First-principles data

O-Al glass (40 at.% Al, balance O), Mg_Al, site-averaged, E_F at VBM, referenced to hcp Mg and fcc Al | r²SCAN (remark: the same calculation in HSE06 failed its lab check; a learned potential made the glass) | formation energy of the 0 charge state: 3.22 eV | formation energy of the -1 charge state: 3.45 eV
monoclinic SnGeO3 (C2/c, No. 15) | r2SCAN shifted to the HSE06 gap | calculated absorption edge offset above E_g: 1.01 eV | energy at which direct absorption first reaches 10 per micrometre: 3.86 eV | α at 589 nm (direct transitions only): 0.00 per μm | ideal solar cell efficiency η (thickness L = 0.5 μm, direct absorption): 1.7 %
orthorhombic ordered Mg0.5Cd0.5S (Pmn21, No. 31) | rMGGAC | calculated band gap E_g: 3.16 eV
monoclinic CoCsF3 (C2/m, No. 12) | r2SCAN+U | number of electrons in occupied 5p states per Cs atom: 6.0 | occupied Cs 5p band center relative to the valence band maximum: -6.31 eV | number of electrons in occupied 3d states per Co atom: 7.1 | occupied Co 3d band center relative to the valence band maximum: -2.25 eV | number of electrons in occupied 2p states per F atom: 5.8 | occupied F 2p band center relative to the valence band maximum: -3.42 eV
(ScxGd1−x)2O3 (x = 0.75) (Ia-3, No. 206), statistically disordered mixed crystal | r²SCAN | ΔE_mix: 33.1 meV per atom | regular solution parameter Ω: 0.441 eV per shared site | net spin magnetization: 0.00 μB/atom | density: 5.03 g/cm³ | excess volume relative to Vegard's law: 0.1 %
monoclinic InRb6P3S14 (C2/c, No. 15), Cl_S, Wyckoff site 8f, x = 0.07, y = 0.05, z = 0.35 | r2SCAN+rVV10 with HSE06 band edges | zero-phonon line (ZPL) for hole capture at q = 0: 1.59 eV | classical energy barrier for hole capture by multiphonon emission at charge 0: 0.02 eV
orthorhombic Nb3TaHf (Cmcm, No. 63) | r²SCAN | total DOS at the Fermi energy calculated with SOC: 1.44 per eV per atom | cohesive energy including spin-orbit coupling: 6.46 eV atom⁻¹
NbPt2 (I4/mmm) | PET-OMAD-S (machine-learned potential) | lowest optical-branch frequency at the BZ center (negative for an imaginary mode): 109.9 cm^-1